Calculated properties

When cubic Zn2C (Fm-3m) is calculated with PBEsol, the conventional cell volume (Z = 4) is 135.6 Å³. When tetragonal Ba2Zn2AsSbF2 (P4mm) is calculated with PBEsol, the cell volume (Z = 1) is 175.7 Å³. We ran r2SCAN on tetragonal BaMg2InSi (I4mm) and found that its cell volume (Z = 2) is 267.7 Å³ and its volume per atom is 26.77 Å³. We ran r2SCAN on Cs2PtC2 (P-3m1) and found that its unit cell volume (5 atoms) is 146.1 Å³. When tetragonal Ca2AuSb (I41/amd) is calculated with r2SCAN+rVV10, the unit-cell volume (Z = 4) is 480.8 Å³. We ran rev-vdW-DF2 on tetragonal SrHg2In2 (I4/mmm) and found that its unit-cell volume is 281.7 Å³, its number of atoms in the cell is 10 and its volume per atom is 28.17 Å³. When triclinic Mn2Au3Sb3 (P1) is calculated with r2SCAN+rVV10, the volume of the unit cell (Z = 9) is 1585 Å³. We ran rMS-RPBEl on AgAl3 (Cmcm) and found that its conventional cell volume (16 atoms) is 266.8 Å³ and its volume per atom is 16.68 Å³.